Simulation summary

formula	symmetry	theory	result
HfPt2	Pnma, No. 62	DFT-r2SCAN	cell volume (12 atoms) 202.1 Å³
Ag3Pt	Pm-3m, No. 221	DFT-PBEsol	volume of the conventional unit cell 64.44 Å³; number of formula units Z 1; volume per atom 16.11 Å³